Calculated properties

- D022 Al₃Ti (space group I4/mmm), at 6 GPa: rVV10 min. optical phonon freq. at Γ (imag. as negative) 214.2 cm^-1
- Cs2AgP3O9 (space group R3): r2SCAN+rVV10 ρ 3.21 g/cm3, E_coh per atom 4.91 eV per atom
- Lu(BF4)F2 (space group P21/m): r²SCAN magnetic moment 0.0 μ_B/atom
- ZnN₂O₆ (space group Pa3̄): r²SCAN ρ 3.00 g/cm3, energy relative to competing phases 5 meV per atom, E_coh per atom 3.70 eV per atom